MACE-MPA-0+D3(BJ) (machine-learned potential) run on orthorhombic SrSnO3 (space group #62) finished: conventional cell volume = 268.9 Å³, number of atoms in the cell = 20
PET-OMat-S (machine-learned potential) run on PtGeSi (space group #44) finished: conventional cell volume (6 atoms) = 100.3 Å³
PBEsol run on W3B4 (space group #65) finished: conventional cell volume = 142.1 Å³, number of formula units Z = 2
PET-MAD-S 1.6 (machine-learned potential) run on Mg4ZnS2Te3 (space group #160) finished: conventional cell volume (hexagonal axes) = 838.1 Å³, number of formula units Z = 3
r2SCAN run on SrLa2O4 (space group #139) finished: conventional cell volume = 257.7 Å³, number of atoms in the cell = 14
MACE-MPA-0 (machine-learned potential) run on KScSiSe2S2 (space group P21) finished: conventional cell volume (14 atoms) = 362.3 Å³
HSE06 run on CoPdNi4 (space group #10) (remark: doubtful: it relaxed to a cell whose proportions differ from the given one's by over 8%) finished: conventional cell volume (6 atoms) = 72.94 Å³
r2SCAN run on CaMgS2 (space group #123) finished: conventional cell volume = 82.40 Å³, number of formula units Z = 1, volume per atom = 20.60 Å³
r2SCAN+rVV10 run on NiTiNbSe6 (space group R3m) finished: conventional cell volume (hexagonal axes, Z = 3) = 572.7 Å³
r2SCAN run on CaZn2Ga3 (space group P6/mmm) finished: conventional cell volume = 111.8 Å³, number of formula units Z = 1, volume per atom = 18.63 Å³
LDA run on diamond-cubic Ge finished: conventional cell volume = 174.9 Å³, number of atoms in the cell = 8, volume per atom = 21.86 Å³
r2SCAN+SOC run on RuCu5 (space group #155) finished: conventional cell volume (hexagonal axes) = 215.3 Å³, number of atoms in the cell = 18, volume per atom = 11.96 Å³
revPBE+D3(BJ) run on InSb-I finished: conventional cell volume (Z = 4) = 279.8 Å³
r2SCAN run on Ni2Cu2Al3 (space group #107) finished: conventional cell volume (Z = 2) = 168.9 Å³
r2SCAN run on Li3Al2Nb3O12 (space group #148) finished: conventional cell volume (hexagonal axes) = 1248 Å³, number of formula units Z = 6
PET-OMat-S (machine-learned potential) run on FeCoNi6 (space group #123) finished: conventional cell volume (Z = 1) = 87.19 Å³
HSE06 run on ZnRh2NiC (space group #123) finished: conventional cell volume (Z = 1) = 59.35 Å³
SevenNet-0 (machine-learned potential) run on PdCl2 (space group #58) (remark: doubtful: it relaxed to a cell whose proportions differ from the given one's by over 8%) finished: conventional cell volume (6 atoms) = 203.9 Å³
TPSS run on cubic CsCdCl3 (space group #221) finished: conventional cell volume (Z = 1) = 149.9 Å³
PBE run on AlBN2 (space group #156) finished: conventional cell volume = 66.55 Å³, number of formula units Z = 2, volume per atom = 8.318 Å³
LDA run on SiCl4 (space group #121) finished: conventional cell volume (Z = 2) = 247.9 Å³, volume per atom = 24.79 Å³
PBEsol run on B7N5P2 (space group R3m) finished: conventional cell volume (hexagonal axes) = 307.9 Å³, number of formula units Z = 3, volume per atom = 7.332 Å³
r2SCAN run on SrPt(PO4)2 (space group C2/m) finished: conventional cell volume (Z = 2) = 305.5 Å³
mBEEF run on Ti4O (space group Pm-3m) finished: conventional cell volume = 70.89 Å³, number of atoms in the cell = 5
AM05 run on AgTi3 (space group I4/mmm) finished: conventional cell volume (Z = 2) = 131.2 Å³, volume per atom = 16.40 Å³
r2SCAN+rVV10 run on AgPbF6 (space group #2) finished: conventional cell volume = 116.9 Å³, number of formula units Z = 1
HSE06 run on YAlN2 (space group #33) finished: conventional cell volume = 218.2 Å³, number of atoms in the cell = 16
r2SCAN run on YTiN (space group #59) finished: conventional cell volume = 410.6 Å³, number of formula units Z = 8
PBEsol run on SrCrO4 (space group #141) finished: conventional cell volume = 367.0 Å³, number of formula units Z = 4, volume per atom = 15.29 Å³
r2SCAN run on GaAl2BP4 (space group #156) finished: conventional cell volume (Z = 1) = 146.4 Å³
r2SCAN run on rhombohedral Mn5Al8 finished: conventional cell volume (hexagonal axes, 78 atoms) = 1128 Å³
HSE06 run on AgPd5InSb (space group I4mm) finished: conventional cell volume = 266.8 Å³, number of formula units Z = 2